Task: estimate the PBEsol+DMFT result for CaYTiPt₂ (space group I4̄m2, #119).
Answer: electronic heat capacity coefficient 13.625 mJ/(mol K²)